First-principles data

* Ag3In5Sn3Sb [Amm2]: PET-OMat-S (machine-learned potential) (remark: doubtful: it relaxed to a cell whose proportions differ from the given one's by over 8%) volume of the unit cell 657.4 Å³, number of atoms in the cell 24